{"compound": "FeScO2Cl2", "space_group": "Pmm2", "method": "HSE06", "sizes of the largest moments within atomic spheres (Fe) [μB]": 3.98, "sizes of the largest moments within atomic spheres (O) [μB]": 0.19, "sizes of the largest moments within atomic spheres (Cl) [μB]": 0.17}
{"compound": "BaAc3Fe4O12", "space_group": "Amm2", "method": "HSE06", "sizes of the largest moments within atomic spheres (Fe) [μB]": 3.87, "sizes of the largest moments within atomic spheres (O) [μB]": 0.12}
{"compound": "Al(SeO3)2·2H2O", "space_group": "P21/c", "method": "HSE06", "sizes of the largest moments within atomic spheres (O) [μB]": 0.19}
{"compound": "Mn2TeO6", "space_group": "Pbcm", "method": "HSE06", "sizes of the largest moments within atomic spheres (Mn) [μB]": 3.40}
{"compound": "CoCs2O3", "space_group": "Cmce", "method": "HSE06", "sizes of the largest moments within atomic spheres (Co) [μB]": 2.96, "sizes of the largest moments within atomic spheres (O) [μB]": 0.50}
{"compound": "Bi3FeO7", "space_group": "P21", "method": "HSE06", "sizes of the largest moments within atomic spheres (Fe) [μB]": 3.95, "sizes of the largest moments within atomic spheres (O) [μB]": 0.16}
{"compound": "Ba2BiFeO5", "space_group": "Cmc21", "method": "HSE06", "sizes of the largest moments within atomic spheres (Fe) [μB]": 3.71, "sizes of the largest moments within atomic spheres (O) [μB]": 0.23}
{"compound": "AsCuO6Sb", "space_group": "C2/c", "method": "HSE06", "sizes of the largest moments within atomic spheres (Cu) [μB]": 0.80}